DFT results

1. tetragonal NdRu2Ge2 in I4/mmm: r2SCAN meta-GGA cell volume 182.8 Å³, number of formula units Z 2
2. hexagonal AuCN (gold(I) cyanide) in P6mm: r²SCAN+D4 cell volume 49.89 Å³, number of atoms in the cell 3, volume per atom 16.63 Å³
3. orthorhombic CaLaNi2In4 in Amm2: r2SCAN meta-GGA cell volume 351.4 Å³, number of formula units Z 2
4. Cr3Si-type Nb3Si: DFT-LDA cell volume (8 atoms) 127.8 Å³, volume per atom 15.98 Å³